Computed values

ThAl3 [P63/mmc] by DFT (r2SCAN) -> theoretical density 6.13 g/cc, energy above the convex hull of competing phases -35 meV/atom, E_coh per atom 4.61 eV atom⁻¹, electronic density of states at the Fermi level N(E_F) 0.55 per eV per atom [expt.: density 6.14 g/cm³ (hexagonal, powder, experimental density; X-ray density is identical)]
LiGeSbTe3 [P3m1] by r2SCAN+rVV10 -> theoretical density 5.82 g/cc, energy above the convex hull of competing phases 34 meV/atom, E_coh per atom 2.99 eV atom⁻¹
Cu2Sb3 [R-3c] by DFT (r2SCAN) -> theoretical density 7.58 g/cc
Ni6Pt10B [I4/mmm] by DFT (r2SCAN) -> theoretical density 16.55 g/cc, energy above the convex hull of competing phases 77 meV/atom, E_coh per atom 5.43 eV atom⁻¹, electronic density of states at the Fermi level N(E_F) 0.97 per eV per atom
MoCo3Ni3 [P21/m] by DFT (r2SCAN) -> theoretical density 9.50 g/cc, energy above the convex hull of competing phases 35 meV/atom, E_coh per atom 4.82 eV atom⁻¹, electronic density of states at the Fermi level N(E_F) 0.82 per eV per atom
melt-quenched amorphous Se-Ge-Te-As (11 at.% Ge, 9 at.% Te and 6 at.% As, balance Se) by r2SCAN+rVV10 (remark: a learned potential made the glass) -> density (d) 4.380 g/cc, E 12.814 GPa, average coordination number 2.300, mean bond length 2.417 Å, formation energy per atom -0.027 eV atom⁻¹
Ta8CoSi3 [Cmme] by DFT (r2SCAN) -> theoretical density 13.87 g/cc, energy above the convex hull of competing phases 31 meV/atom, E_coh per atom 7.37 eV atom⁻¹, electronic density of states at the Fermi level N(E_F) 0.56 per eV per atom
Rh4TiAl5 [P4/mmm] by DFT (r2SCAN) -> theoretical density 7.154 g/cc, mean nearest-neighbour (NN) spacing 2.593 Å, lattice parameter a 2.956 Å, c-axis length 15.79 Å, mean bond length between the Ti site and its 8 nearest neighbours 2.812 Å